## Sc3Ni3Al (Cmcm)
r²SCAN results
Bader volume averaged over Sc sites: 11.7 Å^3
Bader volume averaged over Ni sites: 21.9 Å^3
Bader volume averaged over Al sites: 12.5 Å^3

## WYN3 (Cmcm)
r2SCAN+rVV10+SOC results
remark: doubtful: it includes the strain energy of another functional's geometry
E_form: -1.24 eV/atom

## FeRuRhGa (F-43m)
r²SCAN results
Fe 3d contribution to N(E_F) in states per eV per Fe atom: 0.18
Ru 4d contribution to N(E_F) in states per eV per Ru atom: 0.77
Rh 4d contribution to N(E_F) in states per eV per Rh atom: 0.37
Ga 4s contribution to N(E_F) in states per eV per Ga atom: 0.023
Ga 4p contribution to N(E_F) in states per eV per Ga atom: 0.084

## SnMgSi2O6 (R3)
rev-vdW-DF2 results
remark: doubtful
electron effective mass: 1.53 mₑ